First-principles data

PET-OMat-S (machine-learned potential) gives KNa2Bi in Fm-3m (on the lattice of KNa2Sb) a longitudinal speed of sound in a polycrystal of 2.997 km/s, a transverse speed of sound in a polycrystal of 1.729 km/s and an elastic Debye temperature of 184.4 K.